Simulation summary

We ran DFT-r2SCAN on KAu4Sn6 (Fddd) and found that its electric field gradient V_zz at K is 0.88 ×10²¹ V/m², its asymmetry parameter of the electric field gradient at K is 0.07, its absolute value of the nuclear quadrupole coupling constant of potassium is 1.28 MHz and its max. NQR freq. (K) is 0.639 MHz.

When hexagonal beryllium aluminum nitride Be3AlN3 (P63/mmc, #194) is calculated with DFT-HSE06, the calculated minimum direct energy gap is 6.89 eV.